Simulation summary

## ZrTa₂Ti₃Sn₃ (No. 38)
DFT-HSE06 results
theoretical bandgap energy: 0.00 eV

## BaRuIn₂Ga (No. 123)
DFT-r2SCAN results
magnitude of e²qQ/h at the Ru site: 4.82 MHz
Ru NQR frequency ν_NQR (highest line): 1.45 MHz
Vzz(In): -32.1 ×10²¹ V/m²
In quadrupolar asymmetry parameter ηQ: 0.09
magnitude of e²qQ/h at the In site: 598 MHz
In NQR frequency ν_NQR (highest line): 99.7 MHz

## Sr₃Zn₄ (No. 71), spin-orbit: if heavy
DFT-r2SCAN results
300 K resistivity of 8-nm-wide square nanowires from r2SCAN, corrected for spin-orbit interaction where applicable: 42.1 uOhm cm

## CrFe3P4 (Pm)
DFT-r2SCAN results
average QTAIM charge of Cr: 0.91 e
average QTAIM charge of Fe: 0.43 e
average QTAIM charge of P: -0.55 e

## (110)-oriented WCl₄ surface (No. 12)
r2SCAN+rVV10 results
E_surf: 0.28 J/m²

## zinc-blende GeSi
HSE06+D3 results
theoretical bandgap energy: 1.05 eV
lab value: Si0.5Ge0.5 (alloy, amorphous): optical gap = 1.43 eV (film, hydrogenated a-Si,Ge:H, about 50 at.% Ge, magnetron sputtered, Tauc plot)

## Si₅CGe₄ (No. 119), +1.2% shear strain between [110] and [001]
DFT-r2SCAN results
lowest zone-center optical phonon frequency (negative if imaginary): 84.81 cm⁻¹

## Mg₃Ga₄Al₂ (No. 12)
DFT-r2SCAN results
C46: -6.3 GPa

## Ca₂MgPd₃ (No. 166)
DFT-r2SCAN results
Vzz(Ca): 0.00 ×10²¹ V/m²
Vzz(Mg): -2.10 ×10²¹ V/m²
Mg quadrupolar asymmetry parameter ηQ: 0.00
magnitude of e²qQ/h at the Mg site: 10.1 MHz
Mg NQR frequency ν_NQR (highest line): 3.03 MHz
Vzz(Pd): 11.9 ×10²¹ V/m²

## CePtAl (No. 62)
DFT-r2SCAN results
D(EF) with spin-orbit interaction: 1.09 per eV per atom

## Ca₅SnS₆ (No. 12), holes
HSE06+SOC results
thermoelectric power (TEP) at 600 K with doping of 1e+18 per cubic centimetre: 740 uV/K
thermoelectric power (TEP) at 600 K with doping of 1e+19 per cubic centimetre: 541 uV/K
thermoelectric power (TEP) at 600 K with doping of 1e+20 per cubic centimetre: 343 uV/K
thermoelectric power (TEP) at 600 K with doping of 1e+21 per cubic centimetre: 145 uV/K

## (110)-oriented TiAg₂Al surface (No. 123), 6.3 Å film
DFT-PBEsol results
WF: 4.41 eV

## CaGe (No. 63)
DFT-r2SCAN results
phonon cutoff frequency: 226 cm⁻¹
centroid of the phonon DOS: 153 cm⁻¹
ΘD from the first moment of the phonon DOS: 293 K
widest gap in the phonon density of states: 6 cm⁻¹
zero-point energy: 28.5 meV per atom
constant-volume specific heat capacity at 298 K: 0.422 J/(g K)

## TiCo₂P₂ (No. 139), on the lattice of ZrCo2P2
PBEsol+SOC results
density of states within about 0.2 eV of the Fermi energy: 0.653 states/eV per atom
maximum spin magnetic moment on a single atom: 0.463 μ_B
maximum magnitude of the site-projected orbital moment: 0.016 μ_B

## Rb₃NpCl₇ (No. 8)
r2SCAN+rVV10 results
density of states effective mass for electrons: 12 m_e
Nc at 300 K: 1.1e+21 cm^-3
energy of the next same-spin conduction band above the lowest conduction band: 0.02 eV
E_CBM(opposite spin) − E_CBM: 0.77 eV
density-of-states mass md* for holes: 14 m_e
valence band effective density of states Nv at 300 K: 1.3e+21 cm^-3

## HfGe₂SiO₈ (No. 119)
DFT-PBEsol results
me*: 0.36 m_e

## ErCuSb₂ (No. 129)
DFT-r2SCAN results
density of electronic states at εF: 0.29 per eV per atom

## NbPN₃ (No. 38)
DFT-r2SCAN results
Re εr at 633 nm wavelength: 8.9
imaginary part of the relative permittivity at 633 nm: 3.3

## Ba2Zn15Al2 (R-3m)
DFT-r2SCAN results
formation energy from the elements: -0.17 eV per atom

## PdCoO₂ delafossite, +2.4% biaxial strain in the (0001) plane, other dimensions held
DFT-PBEsol results
density of states within about 0.2 eV of the Fermi energy: 0.196 states/eV per atom
mean Fermi speed: 4.491 10⁵ m/s
strain-induced change in total energy: 16.14 meV per atom
mean biaxial stress (tension positive): 10.08 GPa

## (201̄)-oriented K₂PaF₇ surface (No. 15), top layer a half layer of F, then F
DFT-r2SCAN results
E_surf: 0.30 J/m²

## Sr₂CaBN₃ (No. 123), point defect N(B)
r2SCAN with HSE06 band edges results
remark: further charges may be stable
number of unpaired spins in charge state 0: 0.00
number of unpaired spins in charge state -1: 1

## MgHgSe2 (I-42d), (110) surface, 6.4 Å film
HSE12 results
valence band maximum below the vacuum level: 6.42 eV

## Cd2SeS (P-4m2)
r2SCAN+rVV10 results
percent change in lattice parameter a per 1% change in volume: 0.33
percent expansion of the c axis for 1% volume expansion: 0.33